{"formula": "nickel selenite", "sg": "No. 12", "xc": "r2SCAN+U+rVV10 shifted to the HSE06 gap", "refractive index at 589 nm (at 37° from c)": 1.86, "refractive index at 589 nm (at 21° from a)": 1.99, "refractive index at 589 nm (along b)": 2.10}
{"formula": "Hf2Ta2C3(101)", "sg": "No. 12", "xc": "r2SCAN", "surface energy [J/m²]": 2.33}
{"formula": "wurtzite MgTe", "sg": "P63mc", "case": "+3% biaxial strain in the (0001) plane, other dimensions held", "xc": "r2SCAN", "energy relative to the unstrained cell [meV/atom]": 15.67, "mean in-plane stress, positive in tension [GPa]": 2.339}
{"formula": "zinc-blende cadmium telluride", "sg": "No. 216", "case": "conduction electrons", "xc": "HSE06 + SOC", "Seebeck coefficient at 900 K (doping 1e+18 per cm³) [μV/K]": -348, "Seebeck coefficient at 900 K (doping 1e+19 per cm³) [μV/K]": -168}